formula	space group	functional	result
cubic CrMnFeAs	F-43m	DFT-r2SCAN	hull distance 235 meV per atom; cohesive energy per atom 3.57 eV per atom; electronic DOS g(EF) 0.28 per eV per atom; γ_bare 2.68 mJ/(mol K²); density 7.76 g/cm³
monoclinic Sr6AgIn3	P2_1/m	DFT-r2SCAN	hull distance 48 meV per atom; cohesive energy per atom 2.46 eV per atom; electronic DOS g(EF) 0.37 per eV per atom; γ_bare 8.6 mJ/(mol K²); density 4.58 g/cm³
orthorhombic Sc2Fe3Ga4	Fmmm	DFT-r2SCAN	hull distance 61 meV per atom; cohesive energy per atom 4.08 eV per atom; electronic DOS g(EF) 0.53 per eV per atom; γ_bare 11.16 mJ/(mol K²); density 6.43 g/cm³
trigonal Hf3VGa2N2	P3m1	DFT-r2SCAN	hull distance 110 meV per atom; cohesive energy per atom 5.97 eV per atom; electronic DOS g(EF) 0.28 per eV per atom; γ_bare 5.28 mJ/(mol K²); density 10.7 g/cm³; DFT+SOC formation energy -1.090 eV per atom